Calculated properties

rock-salt ZrP | r²SCAN | unit-cell volume 148.2 Å³ | number of atoms in the cell 8
SnCd4Te5 (R-3m) | PET-OMat-S (machine-learned potential) | unit cell volume (hexagonal axes, Z = 3) 887.6 Å³
rock-salt RbCl (Fm-3m) | vdW-DF2 | cell volume V (8 atoms) 289.7 Å³ | volume per atom 36.22 Å³
W6C5 (C2/m) | GGA-PBEsol | unit cell volume 237.8 Å³ | number of atoms in the cell 22